First-principles data

LuO8RbW2 (#126) was studied in HSE06, where its unit-cell volume (Z = 2) equals 364.8 Å³. Cd2Pd (#62) was studied in LDA, where its unit cell volume equals 203.9 Å³, its number of atoms in the cell equals 12 and its volume per atom equals 16.99 Å³. La4N2S3 (#58) was studied in r2SCAN, where its cell volume (Z = 2) equals 430.2 Å³. Within r2SCAN+rVV10, Pb2GeSbS5 (Cmc21) is found to have a volume of the conventional unit cell (Z = 4) of 863.3 Å³. CoGe2Ni3Si2Y2 (#24) was studied in r2SCAN, where its conventional cell volume equals 607.4 Å³ and its number of atoms in the cell equals 40. Within SevenNet-l3i5 (machine-learned potential), rhombohedral potassium niobate (#160) is found to have a unit cell volume (hexagonal axes) of 205.3 Å³ and a number of atoms in the cell of 15. AlCuRh2 (#225) was studied in PBEsol, where its unit cell volume equals 205.4 Å³ and its number of formula units Z equals 4. Within r2SCAN, In2PS (#141) is found to have a unit-cell volume of 339.2 Å³ and a number of atoms in the cell of 16. Cu2S3Se (#6) was studied in PET-OMAD-S (machine-learned potential), where its unit cell volume equals 99.29 Å³, its number of formula units Z equals 1 and its volume per atom equals 16.55 Å³. Hf3O8Sn (#71) was studied in PET-OMat-S (machine-learned potential), where its unit cell volume equals 304.8 Å³ and its number of formula units Z equals 2. Within Stillinger-Weber (force field), Cd4S4SeZn (#44) is found to have a cell volume of 484.8 Å³, a number of formula units Z of 2 and a volume per atom of 24.24 Å³. Within MACE-MPA-0 (machine-learned potential), FeSi-type ruthenium monosilicide is found to have a unit-cell volume (8 atoms) of 105.3 Å³. Mg8S3O5 (C2) was studied in MACE-MPA-0 (machine-learned potential), where its unit cell volume equals 519.0 Å³ and its number of formula units Z equals 2. CoGa5Ti (#123) was studied in PBE, where its volume of the unit cell equals 108.9 Å³ and its number of atoms in the cell equals 7. Within PBEsol, KBa2ReO6 (Fm-3m) is found to have a cell volume of 634.9 Å³ and a number of formula units Z of 4. Within EAM (force field), Fe2Pt5Ni3 (C2/m) is found to have a volume of the unit cell of 254.0 Å³ and a number of atoms in the cell of 20.